First-principles data

PBEsol predicts that Ti8Ru3Ag (space group P4/mmm) has a volume of the conventional unit cell (Z = 1) of 183.4 Å³.
r²SCAN+D3(BJ) predicts that C$_{12}$H$_{4}$N$_{2}$Te$_{2}$ (space group P$\bar{1}$) has a volume of the conventional unit cell of 557.0 Å³ and a number of formula units Z of 2.
r²SCAN+rVV10 predicts that ScSn$_{2}$SbS$_{5}$ (space group R3m) has a volume of the conventional unit cell (hexagonal axes, 27 atoms) of 674.8 Å³.
RPBE predicts that CdRbF$_{3}$ (space group Pm$\bar{3}$m) has a volume of the conventional unit cell of 94.15 Å³ and a number of formula units Z of 1.
PBE predicts that Mg$_{4}$SeTe$_{3}$ (space group P3m1) has a volume of the conventional unit cell (8 atoms) of 259.9 Å³ and a volume per atom of 32.48 Å³.
r2SCAN predicts that CrYO$_{4}$F (space group C2/m) has a volume of the conventional unit cell of 418.0 Å³ and a number of atoms in the cell of 28.
PET-OMat-S (machine-learned potential) predicts that Al2Te3 (space group R3) has a volume of the conventional unit cell (hexagonal axes) of 989.1 Å³ and a number of atoms in the cell of 30.
r2SCAN gives TaDyO$_{4}$ (space group C2/c) a volume of the conventional unit cell of 293.0 Å³, a number of formula units Z of 4 and a volume per atom of 12.21 Å³.
r2SCAN predicts that Cu2SiSe3 (space group Cc) has a volume of the conventional unit cell of 496.1 Å³ and a number of atoms in the cell of 24.
PBEsol gives AuLi$_{2}$ (space group I4/mcm) a volume of the conventional unit cell (Z = 4) of 210.1 Å³ and a volume per atom of 17.51 Å³.
r²SCAN+U gives CrVBr6 (space group Fdd2) a volume of the conventional unit cell (Z = 8) of 1809 Å³.
SCAN+rVV10 gives β-HfNBr a volume of the conventional unit cell (hexagonal axes, Z = 6) of 325.9 Å³.
MACE-MPA-0 (machine-learned potential) predicts that GaB$_{2}$P$_{3}$ (space group P3m1) has a volume of the conventional unit cell (Z = 1) of 84.31 Å³.
r2SCAN gives NaLi2P (space group R3m) a volume of the conventional unit cell (hexagonal axes, 12 atoms) of 231.2 Å³.
MACE-MPA-0 (machine-learned potential) predicts that Ag2ZnIn (space group Cmmm) has a volume of the conventional unit cell of 149.7 Å³ and a number of atoms in the cell of 8.
r2SCAN gives AlLiSiO$_{4}$ (space group I2$_{1}$2$_{1}$2$_{1}$) a volume of the conventional unit cell of 283.6 Å³, a number of atoms in the cell of 28 and a volume per atom of 10.13 Å³.
PBEsol gives NbScSi$_{4}$ (space group F222) a volume of the conventional unit cell (24 atoms) of 361.3 Å³.
PBEsol gives Mn$_{2}$Na$_{2}$PAs (space group P4mm) a volume of the conventional unit cell of 109.9 Å³ and a number of formula units Z of 1.
LDA gives HfSnO$_{3}$ (space group R$\bar{3}$c) a volume of the conventional unit cell (hexagonal axes, Z = 6) of 392.0 Å³.
r²SCAN+rVV10 predicts that InSbSTe2 (space group R3m) has a volume of the conventional unit cell (hexagonal axes) of 436.6 Å³, a number of formula units Z of 3 and a volume per atom of 29.11 Å³.
PBEsol gives In$_{6}$Se$_{7}$ (space group P2$_{1}$/m) a volume of the conventional unit cell (Z = 2) of 653.8 Å³.
r²SCANh gives SnMg$_{32}$C$_{15}$ (space group Im$\bar{3}$m) a volume of the conventional unit cell of 1338 Å³ and a number of formula units Z of 2.
PBEsol gives Zr2SiC (space group P63/mmc) a volume of the conventional unit cell (8 atoms) of 126.3 Å³.
r²SCAN+D3(BJ)-ATM gives In$_{2}$Ba$_{3}$O$_{4}$S$_{2}$ (space group I4/mmm) a volume of the conventional unit cell of 437.9 Å³ and a number of formula units Z of 2.